We ran r²SCAN on Os2GdB2 (Fddd) and found that its magnetic moment is 1.39 Bohr magnetons per atom.

We ran r2SCAN+rVV10 on AgPdCaLiSb2 (R3m) and found that its bulk elastic modulus is 64 GPa.

We ran r²SCAN on Y2Si3O3N4 melilite and found that its bulk elastic modulus is 171 GPa.

When PbH3Br (Cmc21) (at a pressure of 7.5 GPa) is calculated with HSE06+D3, the calculated smallest valence-to-conduction band gap at the same k-point is 3.844 eV.

We ran r²SCAN on a dilute Bi solute in rock-salt MnN (Fm-3m) (remark: it replaces Mn; with a chemical potential of -0.57 eV for the replaced atom) and found that its solution energy relative to the elemental solute is 5.34 eV.

When Dy2OS2 (Pnma) is calculated with HSE (remark: 4f levels left out), the calculated minimum direct energy gap is 3.13 eV.

When ZrSrSe3 (Pnma) is calculated with r2SCAN+rVV10, the Se a-axis RMS displacement at 298 K is 0.097 Å, the RMS atomic displacement (Se, b axis, 298 K) is 0.088 Å and the root mean square atomic displacement (Se, ∥ c, 298 K) is 0.094 Å.

When NiLaGe2 (Cmcm) is calculated with r²SCAN, the interband part of Im ε(ω) at a photon energy of 0.5 eV is 34, the interband part of Im ε(ω) at a photon energy of 0.75 eV is 27, the interband part of Im ε(ω) at a photon energy of 1 eV is 21, the interband part of Im ε(ω) at a photon energy of 1.25 eV is 20, the interband part of Im ε(ω) at a photon energy of 1.5 eV is 19 and the interband part of Im ε(ω) at a photon energy of 2 eV is 16.